First-principles data

crystal & space group & method & spin splitting of the valence band [meV] & conduction-band spin splitting Δc [meV] \\
\hline
Ag₂GeSiS₄ & Pmn2₁ & r2SCAN + SOC & 13 & 3 \\